Computed values

1. SrZrO3 (Pnma): HSE06 calculated minimum direct band gap 5.36 eV, crystal density 5.46 g/cm^3, decomposition energy ΔEd (compound minus competing phases) -35 meV/atom [experimental value: density 5.45 g/cm³]
2. rhombohedral UNa7Se6 (R3, #146): r²SCAN+rVV10 Bader volume averaged over Na sites 10.5 Å³, Bader volume averaged over U sites 20.0 Å³, Bader volume averaged over Se sites 46.0 Å³
3. Ni2CrWO8 (P1): r2SCAN largest local moment 1.54 μB, saturation magnetization 0.00 T, E(lowest non-FM order) − E(FM) -21.2 meV per magnetic atom
4. tetragonal CaB2C2 (I4/mcm, #140), substitutional Si on the B site: HSE06 transition level ε(+/0) measured from the VBM 0.97 eV, donor ionization energy (+/0) 0.03 eV
5. PtSe2/PtS2 heterobilayer: HSE06 with r²SCAN's spin-orbit shift calculated Eg(PtS2) 2.62 eV, calculated Eg(PtSe2) 1.74 eV
6. Ti4InSn (C2/m): r2SCAN number of 5s electrons per tin atom in filled states 1.4, occupied Sn 5s band centre relative to EF -8.11 eV, number of 5p electrons per tin atom in filled states 3.1, occupied Sn 5p band centre relative to EF -3.19 eV
7. Pt2NiGe (Fmmm), electrons: HSE06 with spin–orbit coupling Seebeck coefficient (1e+18 cm⁻³ doping, 600 K) 29 μV/K, Seebeck coefficient (1e+19 cm⁻³ doping, 600 K) 28 μV/K, Seebeck coefficient (1e+20 cm⁻³ doping, 600 K) 24 μV/K, Seebeck coefficient (1e+21 cm⁻³ doping, 600 K) -23 μV/K
8. triclinic C7H10B2O5 (P-1, #2): r²SCAN+rVV10 rigidity modulus 7.4 GPa, Young's modulus 19.2 GPa, Poisson's ratio 0.31, crystal density 1.50 g/cm^3, bulk modulus under hydrostatic loading 12.8 GPa, universal anisotropic index 4.7
9. Ag2ZnSnS4 (I-4), Sb on Sn's site: r²SCAN with HSE06 band edges transition level ε(+/0) measured from the VBM 1.02 eV, donor ionization energy (+/0) 0.61 eV, acceptor ionization energy (0/-) 1.46 eV, transition level ε(0/-) measured down from the CBM 0.17 eV
10. junction between Ge0.78125Si0.21875 and Ge, (001) orientation, at the in-plane lattice constant of Si0.0625Ge0.9375: HSE06 with spin–orbit coupling Ec(Ge) - Ec(Si0.21875Ge0.78125) 0.028 eV, Ev(Si0.21875Ge0.78125) - Ev(Ge) -0.163 eV, calculated Eg(Si0.21875Ge0.78125) 0.846 eV, calculated Eg(Ge) 0.712 eV
11. monoclinic Ni3CuPt3Co (C2, #5): HSE06 (remark: doubtful: it includes the strain energy of another functional's geometry) enthalpy of formation -0.28 eV atom⁻¹
12. orthorhombic InCu3 (Pmmn, #59): r2SCAN enthalpy of formation -0.01 eV atom⁻¹
13. orthorhombic TiY2O5, substitutional N on the O site, Wyck. 4c, x/a = 0.27, y/b = 0.25, z/c = 0.38: r²SCAN with HSE06 band edges (remark: further charges may be stable) transition level ε(3+/2+) measured from the VBM 1.07 eV, transition level ε(3+/2+) measured down from the CBM 4.12 eV, acceptor ionization energy (0/-) 2.10 eV, transition level ε(0/-) measured down from the CBM 3.09 eV
14. PrScO3(101) on Ge(100), lattice match 3: r²SCAN+rVV10 work of separation 1.61 J/m², shortest film–substrate distance 1.84 Å, dipole potential step across the interface -1.94 eV
15. BaCaCrF7 (P2/c): r²SCAN+U root-mean-square displacement of Ba along one axis at 0 K 0.039 Å, root-mean-square displacement of Ca along one axis at 0 K 0.047 Å, root-mean-square displacement of Cr along one axis at 0 K 0.040 Å, root-mean-square displacement of F along one axis at 0 K 0.065 Å
16. Nb6C5 on InAlAs2(110): r2SCAN specific interfacial energy 1.58 J/m²